First-principles data

Within r2SCAN+rVV10, Ba2Pt4AgBi3 (No. 115) is found to have an energy above hull of 51 meV/atom, a cohesive energy of 4.57 eV/atom, a states at Fermi level of 0.45 per eV per atom, an unenhanced Sommerfeld coefficient of 10.6 mJ/(mol K²), a density of 11.86 g/cm³ and a formation energy with spin-orbit coupling of -0.516 eV/atom.
Ti5Ga2Ge (No. 140) was studied in r²SCAN, where its energy above hull equals 55 meV/atom, its cohesive energy equals 4.66 eV/atom, its states at Fermi level equals 0.61 per eV per atom, its unenhanced Sommerfeld coefficient equals 11.44 mJ/(mol K²) and its density equals 5.71 g/cm³.
Within r²SCAN, CaYCo4P4 (No. 123) is found to have an energy above hull of 0.0 meV/atom, a cohesive energy of 4.81 eV/atom, a states at Fermi level of 0.37 per eV per atom, an unenhanced Sommerfeld coefficient of 8.8 mJ/(mol K²) and a density of 5.86 g/cm³.
Pt3Pb2Se2 (No. 63) was studied in r²SCAN, where its energy above hull equals 0.0 meV/atom, its cohesive energy equals 4.39 eV/atom, its states at Fermi level equals 0.20 per eV per atom, its unenhanced Sommerfeld coefficient equals 3.36 mJ/(mol K²), its density equals 11.9 g/cm³ and its formation energy with spin-orbit coupling equals -0.352 eV/atom.